Simulation summary

Task: estimate the r2SCAN meta-GGA result for Nb6WAl [Cmmm, orthorhombic].
Answer: volume of the unit cell 278.7 Å³, number of formula units Z 2 and volume per atom 17.42 Å³